trigonal PdBaTeO6 (P312), palladium antisite on the tellurium site
functional: r2SCAN with HSE06 band edges
lattice reorganization energy λ (h⁺ capture, initial q = -1): 0.40 eV
⟨ħω⟩ (h⁺ capture, initial q = -1): 49 meV
Huang–Rhys factor (lower bound) for hole capture in the -1 charge state: 8.1